First-principles data

Compound & Space group & Theory & Result & experiment \\
\hline
MoVS3Te & P3m1 & HSE06+D3(BJ) & largest spin moment on one atom 0.990 μB & - \\
R-3m RbTbSe2(10-11) on P21/m TiS3(001) & - & r2SCAN+rVV10 & work of separation 0.26 J/m²; shortest distance across 3.40 Å; interface dipole -0.91 eV & - \\
iron cobaltite (Co2FeO4) & Imma, No. 74 & r2SCAN+U & largest atomic moment 3.98 μB; magnetisation 0.33 T; lead of parallel spins over the best other order -79 meV per magnetic atom & Co2FeO4 (spinel, Fd-3m): saturation moment per atom = 0.14 μB (0 K) \\
LiCrF4 & I41md & HSE06 & theoretical least direct gap 5.29 eV & - \\